Calculated properties

Within HSE06 hybrid DFT, Fe2 Mg3 O7 in Cmc2₁, orthorhombic is found to have a theoretical smallest valence-to-conduction band separation at the same k-point of 1.50 eV.

C₁₃H₁₀O₃ in P1̄, triclinic was studied in r2SCAN with spin–orbit coupling, where its spin-orbit-induced spin splitting in the valence band equals 0.00 meV, its valence-band spin-splitting coefficient α equals 0.00 eV Å, its conduction-electron spin splitting equals 0.00 meV and its conduction band spin splitting parameter αc equals 0.00 eV Å.

The (101̄0) surface plane of Ge6 Mn6 Zr1 in P6/mmm, hexagonal (terminated by 2 Ge over 4 Mn and, on the other side, terminated by ZrMn₂Ge₂ over 2 Ge) was studied in r2SCAN meta-GGA, where its mean E_surf equals 1.49 J/m2 and its azimuthally averaged mean surface stress (tensile > 0) equals 0.4 N/m.

InBi (indium bismuthide) in P4/nmm, tetragonal was studied in r2SCAN+rVV10, where its incompressibility equals 36 GPa.